DFT results

Task: estimate the DFT-PBE result for T2-Al2MgC2 (space group P-3m1, no. 164).
Answer: me* 0.37 m0

Q: What does DFT-PBE give for Cr3AlZn2S8 (space group R-3m, no. 166)?
A: The me* is 0.32 m0.

Task: estimate the DFT-r2SCAN result for GaSeCl (space group P3m1, no. 156).
Answer: me* 0.21 m0

Q: What does DFT (LDA) give for SiSn (space group P-6m2) (remark: doubtful: the gap is so narrow that the bands may be inverted)?
A: The me* is 0.12 m0.

Q: What does GLLB-SC give for Mg3CdS3Te (space group P3m1, no. 156) (+1% isotropic strain within the (0001) plane)?
A: The me* is 0.28 m0.

Q: What does DFT-PBE give for HgRb2O2 (space group I4/mmm, no. 139)?
A: The me* is 0.77 m0.

Q: What does DFT-PBE give for cubic SrZrO3 (space group Pm-3m)?
A: The me* is 0.50 m0.

Task: estimate the GLLB-SC result for rock salt NaF.
Answer: me* 0.66 m0

Q: What does DFT-r2SCAN give for Al3P2As (space group P3m1, no. 156)?
A: The me* is 0.32 m0.

Task: estimate the r²SCAN+D4 result for Y2GeBr2 (space group R-3m, no. 166).
Answer: me* 0.40 m0

Q: What does GLLB-SC give for AgScSe2 (space group P-3m1, no. 164)?
A: The me* is 0.65 m0.

Q: What does BLYP give for BN (space group F-43m, no. 216) (+2% isotropic strain within the (001) plane)?
A: The me* is 0.41 m0.

Q: What does PBE+D3(BJ) give for ordered Ga0.5Al0.5P (space group R3m, no. 160) (remark: doubtful)?
A: The me* is 0.39 m0.

Task: estimate the WC result for vacancy-ordered double perovskite Cs2SnCl6 (space group Fm-3m) (+2.4% biaxial strain in the (001) plane).
Answer: me* 0.64 m0

Task: estimate the DFT (LDA) result for rock salt RbF (P = 3 GPa).
Answer: me* 0.44 m0

Task: estimate the DFT-r2SCAN result for Zn3B2O6 (space group C2/c, no. 15).
Answer: me* 0.46 m0

Task: estimate the DFT-PBEsol result for Lu2AlGaO6 (space group R3).
Answer: me* 0.39 m0

Q: What does DFT-PBEsol give for GaIn2N3 (space group Immm, no. 71)?
A: The me* is 0.09 m0.

Task: estimate the revPBE+D3(BJ) result for ordered AlSb0.75As0.25 (space group P-43m, no. 215).
Answer: me* 0.18 m0

Q: What does DFT-PBEsol give for Zn2HgSSe2 (space group I-4m2, no. 119)?
A: The me* is 0.05 m0.

Task: estimate the DFT (LDA) result for zinc-blende ZnS (space group F-43m) (+3% biaxial strain in the (001) plane).
Answer: me* 0.16 m0
Experimentally, unstrained ZnS (cubic, F-43m) has an electron mass of 0.34 m_e.

Q: What does DFT-r2SCAN give for wurtzite MgO (space group P63mc, no. 186) (with the lattice vectors of ZnO)?
A: The me* is 0.37 m0.

Task: estimate the DFT-PBE result for Al3PSb2 (space group I-4m2, no. 119).
Answer: me* 0.18 m0

Q: What does revTPSS give for Ti2SrBaO6 (space group Pm, no. 6) (uniaxially strained by +3% along [100], zero transverse strain)?
A: The me* is 0.83 m0.

Task: estimate the DFT-PBEsol result for SiC3 (space group Imm2, no. 44) (uniaxial strain ε = +3% along [100]) (remark: doubtful).
Answer: me* 0.46 m0

Q: What does DFT-PBEsol give for BInN2 (space group I-42d, no. 122)?
A: The me* is 0.33 m0.

Task: estimate the DFT-PBEsol result for ordered Ga0.5Al0.5N (space group P3m1, no. 156) (-2.4% isotropic strain within the (0001) plane).
Answer: me* 0.25 m0

Q: What does DFT-PBEsol give for K2Te3 (space group Pnma, no. 62) (remark: doubtful: the k-points may have missed a band edge, or a crossing of bands)?
A: The me* is 0.25 m0.

Task: estimate the DFT-PBEsol result for half-Heusler TiCoSb (space group F-43m) (-1.2% biaxial strain in the (001) plane) (remark: doubtful).
Answer: me* 2.05 m0

Task: estimate the GFN1-xTB (tight binding) result for 3C-SiC (-3.6% isotropic strain within the (001) plane).
Answer: me* 0.43 m0
In the lab, unstrained SiC (cubic, F-43m) shows an electron mass of 0.345 m_e (average mass at X valley).

Q: What does DFT-r2SCAN give for K2RhInH6 (space group R3m)?
A: The me* is 0.58 m0.

Task: estimate the DFT (LDA) result for B3 BeS (uniaxial strain ε = +2.4% along [111]).
Answer: me* 0.36 m0